DFT results

r2SCAN-L gives cuprostibite (dicopper antimonide) a volume of the unit cell (Z = 2) of 98.82 Å³.
GGA-PBE gives Tb₆Co₂Sn (space group Immm, #71) a volume of the unit cell (Z = 4) of 915.8 Å³.